DFT results

Q: What does r2SCAN meta-GGA give for CaPdIn (P$\bar{6}$2m, No. 189)?
A: The energy above hull is 23 meV/atom, the cohesive energy is 3.61 eV/atom, the states at Fermi level is 0.59 per eV per atom, the unenhanced Sommerfeld coefficient is 4.20 mJ/(mol K²) and the density is 6.42 g/cm³.

Task: estimate the r²SCAN, harmonic, at constant volume result for NbNi$_2$Ir (Cmcm, No. 63).
Answer: harmonic heat capacity at 298 K by r2SCAN 93.2 J/(mol K)

Q: What does r2SCAN meta-GGA give for HfCoIrGa (F$\bar{4}$3m, No. 216)?
A: The energy above hull is 0.0 meV/atom, the cohesive energy is 5.96 eV/atom, the states at Fermi level is 0.28 per eV per atom, the unenhanced Sommerfeld coefficient is 2.60 mJ/(mol K²), the density is 13.97 g/cm³ and the formation energy with spin-orbit coupling is -0.698 eV/atom.

Q: What does r²SCAN+U give for InCrO$_4$ (Cmcm, No. 63)?
A: The isochoric heat capacity (50 K) is 18.6 J/(mol K), the isochoric heat capacity (100 K) is 48.6 J/(mol K), the isochoric heat capacity (200 K) is 89.4 J/(mol K), the isochoric heat capacity (298 K) is 111.0 J/(mol K), the isochoric heat capacity (600 K) is 136.2 J/(mol K) and the isochoric heat capacity (1000 K) is 144.6 J/(mol K).

Task: estimate the r²SCAN+U result for Co$_3$MnO$_8$ (P6$_3$mc, No. 186).
Answer: isochoric heat capacity (50 K) 11 J/(mol K), isochoric heat capacity (100 K) 47 J/(mol K), isochoric heat capacity (200 K) 139 J/(mol K), isochoric heat capacity (298 K) 202 J/(mol K), isochoric heat capacity (600 K) 269 J/(mol K) and isochoric heat capacity (1000 K) 288 J/(mol K)

Task: estimate the r2SCAN meta-GGA result for MgNbRu$_2$ (P4/mmm, No. 123).
Answer: energy above hull 0.0 meV/atom, cohesive energy 5.50 eV/atom, states at Fermi level 0.44 per eV per atom, unenhanced Sommerfeld coefficient 4.16 mJ/(mol K²) and density 8.63 g/cm³

Q: What does r2SCAN meta-GGA give for YPt$_2$Zn$_2$ (P2$_1$/m, No. 11)?
A: The energy above hull is 60 meV/atom, the cohesive energy is 4.53 eV/atom, the states at Fermi level is 0.39 per eV per atom, the unenhanced Sommerfeld coefficient is 4.60 mJ/(mol K²), the density is 11 g/cm³ and the formation energy with spin-orbit coupling is -0.821 eV/atom.

Task: estimate the r2SCAN meta-GGA result for RuCuZnGa (F$\bar{4}$3m, No. 216).
Answer: energy above hull 88 meV/atom, cohesive energy 3.77 eV/atom, states at Fermi level 0.38 per eV per atom, unenhanced Sommerfeld coefficient 3.64 mJ/(mol K²) and density 9.52 g/cm³

Task: estimate the PBEsol+DMFT result for LaRhIn$_2$ (Cmcm, No. 63).
Answer: electronic heat capacity coefficient γ 4.400 mJ/(mol K²)

Q: What does r²SCAN+rVV10 give for Pt3Bi5Te (P2/m)?
A: The energy above hull is 5 meV/atom, the cohesive energy is 4.03 eV/atom, the states at Fermi level is 0.39 per eV per atom, the unenhanced Sommerfeld coefficient is 8.28 mJ/(mol K²), the density is 12.34 g/cm³ and the formation energy with spin-orbit coupling is -0.232 eV/atom.

Q: What does r²SCAN, quasi-harmonic to first order, at constant pressure, with the electrons' part, if any give for cadmium aluminum sulfide (CdAl$_2$S$_4$) (Imma, No. 74)?
A: The heat capacity at constant pressure at 300 K by r2SCAN is 151.2 J/(mol K).

Q: What does r2SCAN meta-GGA give for Y2Ir4ZnGa3 (P-4m2)?
A: The energy above hull is 23 meV/atom, the cohesive energy is 5.42 eV/atom, the states at Fermi level is 0.40 per eV per atom, the unenhanced Sommerfeld coefficient is 9.4 mJ/(mol K²), the density is 11.36 g/cm³ and the formation energy with spin-orbit coupling is -0.730 eV/atom.

Task: estimate the r2SCAN meta-GGA result for Zr2Co2Ge2C (C2/m).
Answer: energy above hull 64 meV/atom, cohesive energy 5.73 eV/atom, states at Fermi level 0.46 per eV per atom, unenhanced Sommerfeld coefficient 7.56 mJ/(mol K²) and density 7.60 g/cm³

Task: estimate the PBEsol+DMFT at 600 K with a fixed double counting result for Ca$_5$Ni$_{16}$H$_{19}$ (P4/mmm, No. 123) (double counting: fixed, bands: pbesol, kelvin: 600).
Answer: magnetic ions' share of the states at the poorer edge of the gap by DMFT, taken as 0 if there is no gap or a wide band sets it 0.00 % and electronic heat capacity coefficient by DMFT 104 mJ/(mol K²)

Task: estimate the r2SCAN meta-GGA result for Ba$_2$Cu$_2$ZrS$_5$ (C2/m, No. 12).
Answer: isochoric heat capacity (50 K) 78 J/(mol K), isochoric heat capacity (100 K) 154 J/(mol K), isochoric heat capacity (200 K) 215 J/(mol K), isochoric heat capacity (298 K) 233 J/(mol K), isochoric heat capacity (600 K) 245 J/(mol K) and isochoric heat capacity (1000 K) 248 J/(mol K)

Task: estimate the PBEsol+DMFT result for Ca$_2$Co$_4$B$_4$ON (Cmmm, No. 65).
Answer: electronic heat capacity coefficient γ 21.40 mJ/(mol K²)

Q: What does r²SCAN+rVV10 give for Ca$_2$P$_2$Se$_6$ (R$\bar{3}$, No. 148)?
A: The isochoric heat capacity (50 K) is 80 J/(mol K), the isochoric heat capacity (100 K) is 151 J/(mol K), the isochoric heat capacity (200 K) is 207 J/(mol K), the isochoric heat capacity (298 K) is 227 J/(mol K), the isochoric heat capacity (600 K) is 243 J/(mol K) and the isochoric heat capacity (1000 K) is 247 J/(mol K).

Q: What does PBEsol+DMFT give for HfNbAsP (P6$_3$mc, No. 186)?
A: The electronic heat capacity coefficient γ is 4.304 mJ/(mol K²).

Q: What does r2SCAN meta-GGA give for YNbRu$_2$ (P4/mmm, No. 123)?
A: The energy above hull is 0.0 meV/atom, the cohesive energy is 6.16 eV/atom, the states at Fermi level is 0.41 per eV per atom, the unenhanced Sommerfeld coefficient is 3.84 mJ/(mol K²) and the density is 9.04 g/cm³.

Q: What does r2SCAN meta-GGA give for ordered Ta$_{0.5}$Nb$_{0.5}$Cr$_2$ (F$\bar{4}$3m, No. 216)?
A: The energy above hull is 106 meV/atom, the cohesive energy is 4.62 eV/atom, the states at Fermi level is 0.89 per eV per atom, the unenhanced Sommerfeld coefficient is 6.33 mJ/(mol K²), the density is 9.73 g/cm³ and the formation energy with spin-orbit coupling is 0.101 eV/atom.

Task: estimate the r²SCAN+rVV10, harmonic result for La$_5$Zn$_2$O$_2$ (Ima2, No. 46).
Answer: top of the phonon spectrum by r2SCAN 403 cm⁻¹, vibrational entropy at 298 K by r2SCAN 360.9 J/(mol K), most imaginary phonon (negative, or 0 if there is none) by r2SCAN 0 cm⁻¹, root-mean-square displacement of Zn along one axis at 0 K by r2SCAN with dispersion forces 0.0546 Å, mean frequency of Zn's vibrations by r2SCAN 107 cm⁻¹ and mean force constant of Zn by r2SCAN 51 N/m

Task: estimate the PBEsol+DMFT result for cubic perovskite BaMoO$_3$ (+3.6% equibiaxial strain in (001)).
Answer: electronic heat capacity coefficient γ 10.720 mJ/(mol K²)

Q: What does r2SCAN meta-GGA give for Ni$_5$Zn$_6$ (Immm, No. 71)?
A: The energy above hull is 36 meV/atom, the cohesive energy is 3.13 eV/atom, the states at Fermi level is 0.46 per eV per atom, the unenhanced Sommerfeld coefficient is 11.9 mJ/(mol K²) and the density is 8.44 g/cm³.

Q: What does r2SCAN meta-GGA give for CdRhF$_6$ (R$\bar{3}$, No. 148)?
A: The isochoric heat capacity (50 K) is 42.4 J/(mol K), the isochoric heat capacity (100 K) is 88.8 J/(mol K), the isochoric heat capacity (200 K) is 144.0 J/(mol K), the isochoric heat capacity (298 K) is 168.0 J/(mol K), the isochoric heat capacity (600 K) is 190.4 J/(mol K) and the isochoric heat capacity (1000 K) is 196.0 J/(mol K).